Within r2SCAN, LaIrPdGe2 [P4/nmm, tetragonal] is found to have an absorption cross section per unit volume of a small sphere in water from 400 to 700 nm of 18 μm²/μm³ and an absorption cross section per unit volume of a small sphere in water from 700 to 1350 nm of 6.5 μm²/μm³.